Simulation summary

## AuPt5 (space group P4/mmm, #123), (001) surface plane
PET-MAD results
energy of H2's fragments side by side by a learned potential, which relaxed the structures: -1.21 eV